Computed values

compound  space group  method  remark  ΔEf [eV atom⁻¹]
AgInSn2  P4/mmm, No. 123  r2SCAN meta-GGA  -  0.13
Cs3LaSc2S6  Cm, No. 8  r²SCAN+SOC  doubtful: it includes the strain energy of another functional's geometry  -2.03